InTiIrO5 in P-1, No. 2 was studied in PET-MAD, harmonic, on a structure that the potential relaxed and DFT didn't, where its ω_upper/ω_lower of the lowest phonon gap (MLIP, 1 if none) equals 1.03, its vibrational zero-point energy calculated with a machine learning force field equals 68.1 meV/atom and its vibrational entropy at 298 K from a machine-learning potential equals 151.2 J/(mol K).

BaRh2Sn in R-3m, No. 166 was studied in r2SCAN meta-GGA, where its atomisation energy per atom equals 4.54 eV atom⁻¹, its total density of states (TDOS) at EF equals 0.70 per eV per atom, its bare linear specific-heat coefficient γb equals 6.56 mJ/(mol K²), its mass density equals 7.57 g/cm3 and its formation energy E_f calculated with spin–orbit coupling (SOC) equals -0.493 eV atom⁻¹.

c-Zr3N4 in I-43d was studied in r2SCAN meta-GGA, where its heat capacity Cv at 50 K equals 14.0 J/(mol K), its heat capacity Cv at 100 K equals 46.9 J/(mol K), its heat capacity Cv at 200 K equals 101.5 J/(mol K), its heat capacity Cv at 298 K equals 131.6 J/(mol K), its heat capacity Cv at 600 K equals 161.7 J/(mol K) and its heat capacity Cv at 1000 K equals 169.4 J/(mol K).

Au2TiGa in Fm-3m, No. 225 was studied in r2SCAN meta-GGA, where its convex hull distance ΔE_hull equals 100 meV/atom, its atomisation energy per atom equals 3.92 eV atom⁻¹, its total density of states (TDOS) at EF equals 0.43 per eV per atom, its bare linear specific-heat coefficient γb equals 4.08 mJ/(mol K²), its mass density equals 12.82 g/cm3 and its formation energy E_f calculated with spin–orbit coupling (SOC) equals -0.345 eV atom⁻¹.

Zr3TiVAg in I4/mmm, No. 139 was studied in PBEsol+DMFT, where its electronic specific-heat coefficient γ equals 26.964 mJ/(mol K²).

Within PBEsol, harmonic, at constant volume, MgO2 in Pa-3 is found to have a constant-volume heat capacity at 298 K (PBEsol, harmonic approximation) of 54.0 J/(mol K).

Within r2SCAN meta-GGA, Er2Co3Si5 in C2/c, No. 15 is found to have a convex hull distance ΔE_hull of 0.0 meV/atom, a total density of states (TDOS) at EF of 0.37 per eV per atom, a bare linear specific-heat coefficient γb of 8.8 mJ/(mol K²), a mass density of 7.54 g/cm3 and a total magnetic moment without the 4f contribution of 0.66 μB per formula unit.

Within PBEsol+DMFT, MgTaRuIr in F-43m is found to have an electronic specific-heat coefficient γ of 0.252 mJ/(mol K²).